crystal	symmetry	functional	remark	bulk modulus [GPa]
K2ZnP2O7	P42/mnm	r²SCAN	-	52
V5Se8	C2/m	r²SCAN	-	64
BiCoS	P213	r²SCAN	-	109
calcium palladium tin oxide Ca₂PdSnO₆	No. 14	r²SCAN	-	168
NaMo6Se8	R-3	r²SCAN	-	43
chromium oxide Cr₆O₁₁	No. 2	r²SCAN+U+rVV10	-	227
Y2AuZn	Pm	MACE-MPA-0 (machine-learned potential)	doubtful	61
yttrium magnesium sulfide Y₂MgS₄	No. 119	r²SCAN+rVV10	-	81
Rh-Cu-Ga compound Rh₃CuGa₂	No. 164	r²SCAN	-	214
Sc3ZrO	P4/mmm	r²SCAN	-	85
Nb-Au compound NbAu₂	No. 191	r²SCAN	-	197
calcium tantalum nitride Ca₃TaN₃	No. 63	r²SCAN	-	88
gold lead antimonide AuPbSb	No. 216	PET-OMat-S (machine-learned potential)	-	56
scandium nickel germanide Sc₂Ni₂Ge	No. 15	r²SCAN	-	123
B2SO6	Ibam	r²SCAN	-	82
Au6Sn2Sb	C2/m	r²SCAN	-	90
hafnium copper silicide Hf₃Cu₄Si₄	No. 71	r²SCAN	-	164
SnGeSe4	P1	PET-OMat-S+D3(BJ) (machine-learned potential)	-	16
Rb₂CdF₂Br₂	No. 139	BEEF-vdW	-	20
cesium rubidium calcium fluoride CsRbCaF₄	No. 107	GGA-PBEsol	-	38
actinium tantalum oxide AcTaO₄	No. 88	r²SCAN	-	111
calcium tin iridium oxide Ca₂SnIrO₆	No. 14	r²SCAN	-	177
Cu-Au-Al-Sn compound Cu₂Au₄AlSn	No. 166	r²SCAN	-	115
BeZnTeS	No. 8	PET-OMAD-S (machine-learned potential)	-	65
copper zinc fluoride CuZnF₅	No. 15	r²SCAN	-	85
lithium silver iodide Li₄AgI₅	No. 160	PET-OMat-S (machine-learned potential)	-	16
lanthanum yttrium antimonide LaY₂Sb₃	No. 71	r²SCAN+rVV10	-	62
tungsten manganese silicide W₂Mn₃Si	No. 194	r²SCAN	-	253
ZnTi₄N₂S	No. 187	r²SCAN	-	165
In₄GeS₄	No. 205	r²SCAN	-	33
barium gold phosphide Ba₂AuP	No. 160	r²SCAN+rVV10	-	29
Ca₂BiSbO₆	No. 148	MACE-MPA-0 (machine-learned potential)	-	120